Compound & Space group & Case & Functional & Lattice thermal conductivity along c at 300 K by the Boltzmann equation in r2SCAN+U [W/(m K)] \\
\hline
Al$_2$AuCuO$_4$ & P$\bar{6}$m2, no. 187 & temperature: 300 & r2SCAN+U & 25.77 \\